r2SCAN+rVV10 run on Ta₂AuF₁₂ (P1̄) finished: gap slope with pressure = -37.4 meV/GPa, theoretical gap slope with log volume = 0.64 eV, theoretical least direct gap slope with log volume = 1.06 eV, log moment slope with log volume = 0.03, hydrostatic bulk modulus = 17.0 GPa
r2SCAN+rVV10 run on BiIn2Te4 (P4/nnc) finished: gap slope with pressure = -90.1 meV/GPa, theoretical gap slope with log volume = 1.70 eV, theoretical least direct gap slope with log volume = 1.68 eV, hydrostatic bulk modulus = 18.8 GPa
r2SCAN+U run on FeSeO4 (Cmcm) finished: gap slope with pressure = -14.1 meV/GPa, theoretical gap slope with log volume = 0.85 eV, theoretical least direct gap slope with log volume = 0.79 eV, log moment slope with log volume = 0.03, hydrostatic bulk modulus = 60.3 GPa
DFT (r2SCAN) run on CuHPO₄ (R3̄) finished: gap slope with pressure = 15.3 meV/GPa, theoretical gap slope with log volume = -0.64 eV, theoretical least direct gap slope with log volume = -0.68 eV, log moment slope with log volume = 0.04, hydrostatic bulk modulus = 42.2 GPa
DFT (r2SCAN) run on HfCr₂MgS₆ (R3) finished: gap slope with pressure = 16.1 meV/GPa, theoretical gap slope with log volume = -1.46 eV, theoretical least direct gap slope with log volume = -0.69 eV, log moment slope with log volume = 0.46, hydrostatic bulk modulus = 90.8 GPa
r2SCAN+rVV10 run on ordered Cd₀.₅Zn₀.₅Te₀.₇₅Se₀.₂₅ (C2) finished: gap slope with pressure = 66.5 meV/GPa, theoretical gap slope with log volume = -3.33 eV, theoretical least direct gap slope with log volume = -3.33 eV, hydrostatic bulk modulus = 50.2 GPa
DFT (r2SCAN) run on W₂CuCaO₈ (P1̄) finished: gap slope with pressure = 6.9 meV/GPa, theoretical gap slope with log volume = -0.47 eV, theoretical least direct gap slope with log volume = -0.41 eV, log moment slope with log volume = 0.02, hydrostatic bulk modulus = 68.1 GPa
DFT (r2SCAN) run on ZnCa₄O₅ (I4) finished: gap slope with pressure = 44.7 meV/GPa, theoretical gap slope with log volume = -5.17 eV, theoretical least direct gap slope with log volume = -6.83 eV, hydrostatic bulk modulus = 116 GPa